Computed values

monoclinic Ta$_5$Al$_3$ in C2/m, #12 was studied in r2SCAN, where its absorption of a small sphere in water (400 to 700 nm) equals 12 μm²/μm³ and its absorption of a small sphere in water (700 to 1350 nm) equals 4.9 μm²/μm³.
tetragonal Ba$_2$Ca$_2$BiSbO in I4mm, #107 was studied in r²SCAN shifted to the HSE06 gap + SOC, where its refractive index at long wavelengths equals 3.04, its electronic permittivity equals 9.22, its refractive index at 589 nm equals 3.40, its birefringence at long wavelengths equals 0.389, its birefringence at 589 nm equals 0.119 and its onset of direct absorption at 1 per μm equals 0.49 eV.
Within r2SCAN, tetragonal MgPtAu$_2$ in P4/mmm, #123 is found to have a nearest neighbours (Au–Au) of 2.84 Å and a nearest neighbours (Mg–Pt) of 2.84 Å.
Within r2SCAN, Li3Ni7TiO11 in P1 is found to have a volume of 8.8 Å³ per atom.
tetragonal In$_2$IrO$_6$ in P4$_2$/mnm, #136 was studied in r2SCAN, where its electrons per atom (filled shells, O 2p) equals 4.8 and its band centre from the valence band top (filled shells, O 2p) equals -3.16 eV.
Within r2SCAN, tetragonal La$_2$ScAgO in P4/mmm, #123 is found to have a colour CIELAB (L*) of 82, a colour CIELAB (a*) of -4, a colour CIELAB (b*) of 14 and a colour CIELAB (C*) of 14.
monoclinic Mg$_2$Sn$_2$AsP$_3$ in C2, #5 was studied in r²SCAN + SOC, where its undoped conductivity over relaxation time (best conducting, 900 K) equals 0.00031 ×10¹⁸ per Ω m s, its undoped conductivity over relaxation time (second, 900 K) equals 0.00028 ×10¹⁸ per Ω m s and its undoped conductivity over relaxation time (third, 900 K) equals 0.00025 ×10¹⁸ per Ω m s.
Within r²SCAN+U+rVV10, triclinic C$_{14}$H$_{28}$CoN$_2$O$_{12}$ in P-1, #2 is found to have an energy above hull of 94 meV/atom and a density of 1.65 g/cm³.
LaGaO3/KSbO3 on LaGaO3(001) was studied in a dielectric-dependent hybrid + SOC, where its hole barrier from the first layer into the second equals 0.419 eV, its calculated first layer's gap equals 5.82 eV and its calculated second layer's gap equals 1.60 eV.
Within mBJ, orthorhombic K$_2$SnAs$_2$ in Ibam, #72 is found to have a mean electron mass of 1.41 electron masses.
Within PBEsol, EuGe2-type BaSi$_2$ (under uniaxial strain of +2.4% in the [0001] direction, other dimensions fixed) (remark: doubtful) is found to have an energy relative to the unstrained cell of 3.309 meV/atom.
Ga3Al2AsSb4 in Imm2 (-0.75% uniaxial strain along [010]) was studied in PBEsol, where its lowest optical phonon at the zone centre (negative if imaginary) equals 44.03 cm⁻¹.
Within r²SCAN+rVV10 shifted to the HSE06 gap, BiAuTe2 in R-3m is found to have a calculated onset above band gap of 0.37 eV, an onset of direct absorption at 10 per μm of 1.92 eV, a direct absorption at 589 nm of 21 per μm and an efficiency of an ideal solar cell 0.5 μm thick by direct absorption of 20.9 %.
monoclinic ScZr$_3$N$_3$ in Cm, #8 (spin-orbit: if heavy) was studied in r²SCAN with the coupling to phonons, where its Sommerfeld coefficient γ in r2SCAN, with any correction for spin-orbit coupling equals 6.37 mJ/(mol K²).
Within r2SCAN, tetragonal BaHg$_2$Sn$_2$ in P4/nmm, #129 is found to have a net moment of 0.00 μB per atom.
Within r²SCAN+rVV10, rhombohedral Cs$_3$Bi$_3$NpSe$_8$ in R-3m, #166 is found to have a field gradient Vzz (Cs) of -12.1 ×10²¹ V/m², a field gradient's asymmetry (Cs) of 0.50, a quadrupole coupling size (Cs) of 1.00 MHz, a highest NQR line (Cs) of 0.209 MHz, a field gradient Vzz (Bi) of 8.39 ×10²¹ V/m² and a field gradient's asymmetry (Bi) of 0.43.
Within r2SCAN, tetragonal ZnIn$_4$Ga in I422, #97 is found to have a field gradient Vzz (Zn) of -0.75 ×10²¹ V/m², a field gradient's asymmetry (Zn) of 0.00, a quadrupole coupling size (Zn) of 2.20 MHz, a highest NQR line (Zn) of 0.660 MHz, a field gradient Vzz (In) of 1.42 ×10²¹ V/m² and a field gradient's asymmetry (In) of 0.72.
Within PBEsol + SOC, CsCl-type LuHg is found to have a phonon energy below which half of the resistivity at 77 K lies of 6.3 meV.
monoclinic SnGe$_3$O$_8$ in C2/m, #12 was studied in r2SCAN, where its mean electron mass equals 0.24 electron masses.
Within r²SCAN with HSE06 band edges, a germanium interstitial in tetragonal garnet CaGeO$_3$ (in the growth regime where the defect forms most readily) (remark: further charges may be stable) is found to have a formation energy with Fermi level at valence band top (charge +4) of -6.05 eV, a formation energy with Fermi level at valence band top (charge +3) of -3.42 eV, a formation energy with Fermi level at valence band top (charge +2) of -1.46 eV, a formation energy with Fermi level at valence band top (charge +1) of 2.72 eV and a formation energy with Fermi level at valence band top (charge 0) of 5.95 eV.
monoclinic BiIn$_2$GaS$_6$ in P2$_1$/m, #11 was studied in r²SCAN + SOC, where its r2SCAN gap with the coupling equals 1.92 eV.
trigonal Ba$_3$MnSb$_2$O$_9$ in P-3m1, #164 was studied in r²SCAN+U, where its energy above hull equals 0.0 meV/atom, its density equals 6.76 g/cm³ and its formation energy with spin-orbit coupling equals -2.475 eV/atom.
tetragonal ZrVAl in P4mm, #99 was studied in r2SCAN, where its resistivity times mean free path along worst axis equals 47.2 ×10⁻¹⁶ Ω m² and its spin polarisation of current equals 9 %.
Within MN15, monoclinic NiCl$_2$ in P2$_1$/c, #14 (lattice parameters set to PdCl$_2$ values) is found to have a calculated band gap of 4.60 eV. Experimentally, unstrained NiCl2 (R-3m) has a band gap of 4.7 eV.